Compound, Space group, System, Method, Remark, Result
tetragonal gallium aluminum phosphide (GaAl5P6), P-4m2, external pressure of 1 GPa, GW (G₀W₀@HSE06), -, theoretical band gap 2.46 eV
AgP3O8, C2/m, -, r2SCAN, has imaginary modes; without LO-TO splitting, highest zone-center phonon 1297 cm-1
tetragonal intermetallic V3NiAu, I4mm, -, r2SCAN, -, "electrons per atom (filled shells, V 3d) 4.0; band centre from the Fermi level (filled shells, V 3d) -1.79 eV; electrons per atom (filled shells, Ni 3d) 8.8; band centre from the Fermi level (filled shells, Ni 3d) -2.03 eV; electrons per atom (filled shells, Au 5d) 9.6; band centre from the Fermi level (filled shells, Au 5d) -5.31 eV"
LiNbO2, P63/mmc, temperature: 300, Boltzmann equation in the hybrid HSE06, -, "mean lattice thermal conductivity at 300 K by the Boltzmann equation in HSE06 17.23 W/(m K); lattice thermal conductivity in HSE06 at 300 K in the worst direction 4.70 W/(m K); ratio of the best direction's lattice thermal conductivity to the worst's at 300 K by the Boltzmann equation in HSE06 4.99; mean width of the phonons, as a share of their frequency, at 300 K by the Boltzmann equation in HSE06 1.97 %; share of the lattice thermal conductivity that is tunnelling between modes at 300 K by the Boltzmann equation in HSE06 1.23 %"